monoclinic La<sub>6</sub>As<sub>5</sub> in C2/m, no. 12 by r²SCAN+rVV10 -> mean atomic volume 31.5 A^3/atom
GaAl3N3P in Amm2, at 5 GPa by LAK -> mean atomic volume 12.6 A^3/atom
trigonal MgSiTeO<sub>6</sub> in P-31c, no. 163 by r²SCAN shifted to the HSE06 gap -> direct absorption onset at α = 1 μm⁻¹ 5.46 eV, theoretical absorption onset relative to the band gap 0.25 eV, direct absorption onset at α = 10 μm⁻¹ 6.00 eV, direct absorption coefficient at 589 nm 0.00 per μm, ideal solar cell efficiency η (thickness L = 0.5 μm, direct absorption) 0.0 %
tetragonal AlTlSe<sub>2</sub> in I4/mcm, no. 140, conduction-band electrons by r²SCAN + SOC (remark: The undoped crystal's own electrons and holes change the coefficient by 10 μV/K or more up to 10¹⁸ per cm³ at 900 K, and the second set's often at heavier doping and lower temperature too. Those values hang on the gap, and on giving electrons and holes the same relaxation time. r2SCAN usually makes a gap too narrow. HSE06 gives these bands a gap of 0.79 eV) -> Seebeck coefficient (1e+18 cm⁻³ doping, 600 K) -442 uV/K, Seebeck coefficient (1e+19 cm⁻³ doping, 600 K) -255 uV/K, Seebeck coefficient (1e+20 cm⁻³ doping, 600 K) -105 uV/K
tetragonal RhCa<sub>4</sub>Ba<sub>2</sub> in I4/mmm, no. 139 by r2SCAN meta-GGA -> mean atomic volume 47.3 A^3/atom
orthorhombic PdNaKS<sub>2</sub> in Cmc2<sub>1</sub>, no. 36 by DFT (PBEsol) -> ΔH<sub>f</sub> -0.90 eV per atom
SiO<sub>2</sub>(001) (P4<sub>1</sub>2<sub>1</sub>2)/orthorhombic K<sub>2</sub>S<sub>3</sub>(010) by r²SCAN+rVV10 with HSE06 band edges -> valence band discontinuity ΔE<sub>v</sub> (positive if higher in the film) -3.69 eV, conduction band discontinuity ΔE<sub>c</sub> (positive if higher in the film) 1.50 eV
hafnon (HfSiO<sub>4</sub>) by PBE0 -> magnetic moment per atom 0.00 Bohr magnetons per atom
tetragonal AuRuZr<sub>2</sub> in P4/mmm, no. 123 by r2SCAN meta-GGA -> EFG V<sub>zz</sub> (Zr) 0.11 ×10²¹ V/m², EFG asymmetry parameter η at the Zr site 0.00, EFG asymmetry parameter η at the Ru site 0.00
rhombohedral CaPb<sub>2</sub>B<sub>6</sub>O<sub>12</sub> in R-3, no. 148, biaxially strained by -1.5% in the (0001) plane by rev-vdW-DF2 -> mean atomic volume 11.6 A^3/atom
monoclinic Ag<sub>2</sub>NiB<sub>2</sub>O<sub>6</sub> in C2/m, no. 12 by HSE06 hybrid DFT -> max. abs. magnetic moment per Ni atom (within atomic spheres) 1.79 Bohr magnetons, max. abs. magnetic moment per O atom (within atomic spheres) 0.23 Bohr magnetons, max. abs. magnetic moment per Ag atom (within atomic spheres) 0.20 Bohr magnetons
monoclinic SnTlLiS<sub>2</sub> in C2/m, no. 12, 119Sn Mössbauer parameters by r²SCAN+rVV10 -> Sn isomer shift relative to CaSnO<sub>3</sub> or SnO<sub>2</sub> 2.74 mm/s, nuclear quadrupole splitting of Sn 1.27 mm/s, EFG V<sub>zz</sub> (Sn) -15.3 ×10²¹ V/m², EFG asymmetry parameter η at the Sn site 0.16